First-principles data

Compound	Space group	Functional	Result
Ca2Ga	Pnma	r²SCAN	volume 29.1 Å³ per atom
Bi₂NiPtO₆	R3	r²SCAN+U and HSE06	static permittivity 33.1
Na₂Cu₂TiSe₄	C2/m	r²SCAN	magnetisation 0.008 T; spin polarisation at Fermi level 26 %
MgNi₄Si₂	I4/mcm	r²SCAN	states at the Fermi level 0.45 per eV per atom